Compound & Symmetry & Functional & Result \\
\hline
In1 N5 Sc4 & R-3m & PBE & unit cell volume (hexagonal axes) 353.7 Å³; number of formula units Z 3 \\
Ca3 Ni2 Sr1 & C2/m & r²SCAN+rVV10 & unit cell volume 730.1 Å³; number of formula units Z 4 \\
Bi1 N1 Sc3 & Pm-3m & PBEsol & unit cell volume (5 atoms) 88.00 Å³ \\
In6 P1 Sb5 & C222 & LDA & unit cell volume 770.4 Å³; number of formula units Z 2 \\
Mo2 Os1 Ta3 & Cmmm & r2SCAN & unit cell volume (12 atoms) 196.4 Å³ \\
ordered LiSn$_{0.5}$Ge$_{0.5}$O$_{2}$ & Cm & PBEsol & unit cell volume (16 atoms) 193.0 Å³; volume per atom 12.06 Å³ \\
face-centered cubic Au & - & PBE & unit cell volume (4 atoms) 71.36 Å³ \\
Cs1 H2 K1 & R3m & MACE-MPA-0 (machine-learned potential) & unit cell volume (hexagonal axes) 319.8 Å³; number of formula units Z 3 \\
MgCo7Si16 & Fm-3m & r2SCAN & unit cell volume 1261 Å³; number of atoms in the cell 96 \\
Ga3 Ta2 Zn1 & R-3m & r²SCAN+SOC & unit cell volume (hexagonal axes, Z = 3) 269.9 Å³ \\
F1 I1 Rb1 & Fmmm & PBEsol & unit cell volume (24 atoms) 711.4 Å³; volume per atom 29.64 Å³ \\
As1 Ga1 In1 Sb1 & I2$_{1}$2$_{1}$2$_{1}$ & SevenNet-l3i5 (machine-learned potential) & unit cell volume 474.8 Å³; number of formula units Z 4 \\